DFT results

crystal & space group & functional & volume of the unit cell (Z = 4) [Å³] & volume per atom [Å³] \\
\hline
monoclinic Na$_2$ThTe$_3$ (sodium thorium telluride) & #12 & r2SCAN+rVV10 & 789.8 & 32.91 \\